{"formula": "Ga4AlSb4As", "sg": "I-4m2", "xc": "DFT-PBEsol", "unit-cell volume [Å³]": 549.3, "number of atoms in the cell": 20, "volume per atom [Å³]": 27.47}
{"formula": "KCo4O5", "sg": "C2/m", "xc": "r2SCAN+U", "unit-cell volume [Å³]": 428.0, "number of formula units Z": 4}
{"formula": "Mg3As2I12", "sg": "P2", "xc": "DFT-HSE06", "unit-cell volume [Å³]": 693.6, "number of formula units Z": 1}
{"formula": "MoAuSe4", "sg": "P2/m", "xc": "DFT-HSE06", "unit-cell volume (6 atoms) [Å³]": 139.6, "volume per atom [Å³]": 23.27}
{"formula": "half-Heusler LiCaP", "xc": "DFT-r2SCAN", "unit-cell volume (12 atoms) [Å³]": 273.9}
{"formula": "PrSCl", "sg": "P4/nmm", "xc": "DFT-PBEsol", "unit-cell volume [Å³]": 129.4, "number of formula units Z": 2}
{"formula": "SrPbNb2O6", "sg": "P4/mmm", "xc": "DFT-PBE", "unit-cell volume (Z = 1) [Å³]": 135.0}
{"formula": "Ba2LaO3", "sg": "Immm", "xc": "DFT-r2SCAN", "unit-cell volume (Z = 2) [Å³]": 234.7}